Computed values

crystal	symmetry	system	method	RPBE E_ads(N2, molecular) [eV]
yttrium indium oxide Y7In3O2	Cmmm	(010) face	RPBE	-0.45
(110) intermetallic LiPr2Ni2 surface	P4/mbm	-	RPBE	-0.85